Calculations on BaPt6B3 (P1) with r²SCAN yield a CIELAB lightness of 75, a CIELAB red-green coordinate a* of 1, a colour coordinate b* of 4 and a C*ab of 4.
With r²SCAN, we obtain for orthorhombic KGdTe2O8 (Cmcm) an energy separation between the spin-up and spin-down valence band maxima of 0.04 eV and a conduction band edge splitting ΔEc between spin channels of 0.08 eV.